Calculated properties

Within HSE, YMnAsTe [Pmmn] is found to have a computed VBM–CBM gap of 0.7 eV.